Computed values

Task: estimate the vdW-DF-cx+U result for KGdTe2 (R-3m).
Answer: largest single-site spin moment (m_max) 6.883 Bohr magnetons

Q: What does r²SCAN+rVV10 give for LaGaTe2 (R-3m)?
A: The hull distance is 156 meV atom⁻¹, the cohesive energy per atom is 4.19 eV/atom, the crystal density is 5.68 g/cm^3 and the DFT+SOC formation energy is -1.120 eV/atom.